Calculations on In0.375Ga0.625As0.4375Sb0.5625/In0.125Al0.75Ga0.125As0.125Sb0.875 on a (001) InAs substrate with HSE06 + SOC yield a barrier height for electrons going from In0.375Ga0.625As0.4375Sb0.5625 to In0.125Al0.75Ga0.125As0.125Sb0.875 of 0.909 eV, a barrier height for holes going from In0.375Ga0.625As0.4375Sb0.5625 to In0.125Al0.75Ga0.125As0.125Sb0.875 of 0.127 eV, a computed Eg(In0.375Ga0.625As0.4375Sb0.5625) of 0.323 eV and a computed Eg(In0.125Al0.75Ga0.125As0.125Sb0.875) of 1.36 eV.